Simulation summary

We ran WC on La$_{2}$ScAlO$_{6}$ in R-3 and found that its unit cell volume (hexagonal axes) is 358.2 Å³ and its number of atoms in the cell is 30.

When ordered CuIn$_{0.5}$Ga$_{0.5}$O$_{2}$ in P2/m is calculated with r2SCAN meta-GGA, the unit cell volume is 98.62 Å³ and the number of atoms in the cell is 8.

When NiAg$_{8}$ in I4/mmm is calculated with r2SCAN meta-GGA, the conventional cell volume is 297.2 Å³ and the number of formula units Z is 2.

When cubic BaSnO$_{3}$ is calculated with rigid-ion Morse (force field), the cell volume (5 atoms) is 70.20 Å³ and the volume per atom is 14.04 Å³.

When Ag18TcOI4F16 in P2/m is calculated with r2SCAN meta-GGA, the cell volume V is 696.0 Å³ and the number of formula units Z is 1.

When Cs2IrCl4IBr in I4mm is calculated with MACE-MPA-0 (machine-learned potential), the unit-cell volume (Z = 2) is 651.9 Å³.

When MgAgCl$_{3}$ in R-3 is calculated with r2SCAN meta-GGA, the conventional cell volume (hexagonal axes, Z = 6) is 666.0 Å³ and the volume per atom is 22.20 Å³.

We ran r2SCAN meta-GGA on rutile (TiO$_{2}$) and found that its conventional cell volume is 62.70 Å³ and its number of formula units Z is 2.

When Au$_{3}$Ga in Pm-3m is calculated with DFT (PBEsol), the volume of the conventional unit cell (4 atoms) is 66.91 Å³ and the volume per atom is 16.73 Å³.

We ran HSE06 hybrid DFT on KBeAs in C2/m and found that its unit-cell volume is 295.9 Å³ and its number of atoms in the cell is 12.

We ran PBE+D3 on NaCl-type YSb and found that its volume of the unit cell is 229.8 Å³ and its number of atoms in the cell is 8.

When N in P21 is calculated with rev-vdW-DF2, the unit cell volume is 82.33 Å³ and the number of atoms in the cell is 4.

We ran r2SCAN meta-GGA on SrMg$_{2}$CrH$_{8}$ in P-3m1 and found that its unit cell volume (Z = 1) is 122.2 Å³.

We ran r2SCAN+rVV10 on Tl$_{3}$SiTe$_{3}$ in P-1 and found that its volume of the conventional unit cell is 938.8 Å³ and its number of formula units Z is 4.

When LaWN$_{3}$ in C2/m is calculated with r2SCAN meta-GGA, the unit cell volume is 780.0 Å³ and the number of atoms in the cell is 40.

When TiNbPd$_{2}$ in P4/mmm is calculated with rMS-RPBEl, the unit cell volume (4 atoms) is 62.65 Å³.

We ran SevenNet-0 (machine-learned potential) on V$_{2}$CGe in R3m and found that its cell volume V (hexagonal axes, 12 atoms) is 143.8 Å³.

We ran PET-OMAD-S (machine-learned potential) on TiWAlC in P6$_{3}$mc and found that its unit-cell volume (Z = 2) is 105.2 Å³.

We ran GFN1-xTB (tight binding) on Ir in R-3m and found that its conventional cell volume (hexagonal axes, 9 atoms) is 138.4 Å³ and its volume per atom is 15.38 Å³.

We ran PET-OMATPES (a learned potential that was trained on r2SCAN), at its own relaxed structure and not DFT's on orthorhombic KCN in Pmmn and found that its unit-cell volume (6 atoms) is 135.9 Å³.

When Rb$_{4}$AgI$_{5}$ in Immm is calculated with PET-OMat-S+D3(BJ) (machine-learned potential), the conventional cell volume (Z = 2) is 870.7 Å³.

When TaTi$_{3}$Si$_{4}$ in Pmmm is calculated with PET-OMAD-S (machine-learned potential), the cell volume (8 atoms) is 116.5 Å³.

We ran DFT (PBEsol) on ZrGeO$_{4}$ in Cmmm and found that its unit cell volume is 133.5 Å³, its number of formula units Z is 2 and its volume per atom is 11.12 Å³.

When Sn$_{2}$GeC in P3m1 is calculated with DFT-LDA, the unit cell volume (4 atoms) is 84.57 Å³.